{"compound": "Br2 Ca1 Cl1 Na1", "space_group": "Cmcm", "method": "optB86b-vdW", "unit cell volume [Å³]": 545.0, "number of atoms in the cell": 20}
{"compound": "Au3 Ga4 Mg2 Sr2 Zn1", "space_group": "Cm", "method": "DFT-r2SCAN", "unit cell volume [Å³]": 509.2, "number of atoms in the cell": 24}
{"compound": "α-ZrSi", "space_group": "Pnma", "method": "PBE0", "unit cell volume [Å³]": 139.7, "number of atoms in the cell": 8, "volume per atom [Å³]": 17.46}
{"compound": "Ti5Ge4", "space_group": "Pnma", "method": "DFT-r2SCAN", "unit cell volume (36 atoms) [Å³]": 575.3, "volume per atom [Å³]": 15.98}